Simulation summary

* GaAs/Al₀.₆₈₇₅Ga₀.₃₁₂₅As₀.₈₁₂₅Sb₀.₁₈₇₅ heterojunction, pseudomorphic on GaAs(001): HSE06 + spin-orbit coupling CBM of Al₀.₆₈₇₅Ga₀.₃₁₂₅As₀.₈₁₂₅Sb₀.₁₈₇₅ relative to GaAs 0.159 eV, VBM of GaAs relative to Al₀.₆₈₇₅Ga₀.₃₁₂₅As₀.₈₁₂₅Sb₀.₁₈₇₅ 0.054 eV, calculated E_g(GaAs) 1.304 eV, calculated E_g(Al₀.₆₈₇₅Ga₀.₃₁₂₅As₀.₈₁₂₅Sb₀.₁₈₇₅) 1.517 eV
* ZrTiO₄ (P2/c, monoclinic), conduction-band electrons: r2SCAN + spin-orbit coupling thermopower S with 1e+18 carriers/cm³ at 900 K -825 μV/K, thermopower S with 1e+19 carriers/cm³ at 900 K -627 μV/K, thermopower S with 1e+20 carriers/cm³ at 900 K -429 μV/K, thermopower S with 1e+21 carriers/cm³ at 900 K -234 μV/K
* As2TeS2 (P21/c): r2SCAN+rVV10 mean atomic volume 26 Å^3/atom
* La₂CuAsS₅ (Cmc2₁, orthorhombic): r2SCAN meta-GGA a-axis electron effective mass 0.68 mₑ, electron effective mass along c 0.76 mₑ, b-axis electron effective mass 1.6 mₑ
* a-BSiOxNy (B:Si = 56:44, O:N = 94:6): r2SCAN+rVV10 (remark: a learned potential made the glass) specific heat capacity in the harmonic approximation at 500 K 1.09 J/(g K), specific heat capacity in the harmonic approximation at 600 K 1.18 J/(g K)
* NiP2O7 (P21): r2SCAN+U m_h* (∥ b) 6.4 mₑ, valence-band hole effective mass at an angle of 17° to a 9.1 mₑ, valence-band hole effective mass at an angle of 17° to the reciprocal axis c* 11 mₑ
* La3Cu4 (Cmcm): r2SCAN meta-GGA lightness in the CIE L*a*b* color space 85, colour parameter a* -4, yellowness (b*) 12, CIE 1976 a,b chroma 13
* ZnSeO3 (Pnma): r2SCAN meta-GGA strongest IR peak position 646 cm⁻¹, infrared intensity I_IR of the strongest IR-active phonon 680 km/mol, total IR intensity 2928 km/mol, largest ω_LO among the polar modes 798 cm⁻¹
* Sr₃Mg₇Ga₄(013) (Immm, orthorhombic): r2SCAN meta-GGA specific surface energy 0.8 J/m^2
* Rb₂POF₅ (I4mm, tetragonal): r2SCAN meta-GGA E(VB) − E(VB−1) 0.00 eV
* Cu₄Cd₂TiSnSe₄Te₄ (Amm2, orthorhombic): r2SCAN meta-GGA average electron effective mass 0.12 mₑ
* HfSeTe (P3m1), +3% biaxial strain in the (0001) plane: rVV10 softest optical mode frequency at q = 0 (negative if unstable) 74.59 cm⁻¹
* InSnMoO₆ (P4₂nm, tetragonal): HSE06 hybrid DFT calculated smallest direct gap 2.33 eV
* CsCdMnCl₆ (C2, monoclinic): r2SCAN+U+rVV10 saturation magnetic polarisation J_s 0.16 T
* Cu2HgGeTe2Se2 (C2), (100) surface, ending in half a plane of Cu over Te: r2SCAN+rVV10 azimuthally averaged tensile surface stress 0.3 N/m
* CaPb2Te3 (Immm), -1% uniaxial strain along [010]: PBE0 calculated lowest direct band-gap energy E_dir 2.445 eV
* Be₂AlO₂N (R3m, rhombohedral): AFQMC on cohesion (with the RPA's size correction) auxiliary-field QMC cohesive energy E_coh 5.97 eV per atom, relative correlation contribution to the cohesive energy 28 %
* Rb₂EuP₂O₇ (C2/c, monoclinic): r2SCAN meta-GGA magnetic moment at the Eu site 6.76 μ_B
* CsYbS₂(0001) (R3̄m, rhombohedral), outermost layer half a layer of Cs, subsurface S: r2SCAN+rVV10 Yb magnetic moment (topmost sites, within atomic spheres) 0.75 μ_B
* Ag₄SnSe₅ (I4/m, tetragonal), neutral silver-on-tin antisite, relative to the pure elements, supercell of 40 atoms: DFT-LDA (remark: doubtful: it includes the strain energy of another functional's geometry) defect formation enthalpy ΔH_f 1.2 eV
* Mg₂Ag₄ZnGa₂ (C2/m, monoclinic): r2SCAN meta-GGA imaginary part of the dielectric constant due to interband transitions at 0.5 eV 176, imaginary part of the dielectric constant due to interband transitions at 0.75 eV 81, imaginary part of the dielectric constant due to interband transitions at 1 eV 58, imaginary part of the dielectric constant due to interband transitions at 1.25 eV 38, imaginary part of the dielectric constant due to interband transitions at 1.5 eV 24, imaginary part of the dielectric constant due to interband transitions at 2 eV 15
* CaPtGa (Pnma, orthorhombic), NM calculation: r2SCAN meta-GGA shear modulus of elasticity 25.6 GPa, E 70.2 GPa
* Sr₃Cu₂Zn₂As₄ (P3̄m1, trigonal), (0001)-plane biaxial strain: +1.2%: HSE06 hybrid DFT (remark: doubtful) calculated energy band gap 0.5 eV
* K₂Fe(SO₄)₂·2H₂O (P1̄, triclinic): r2SCAN+U convex hull distance ΔE_hull 0.0 meV per atom, crystal density 2.71 g/cm^3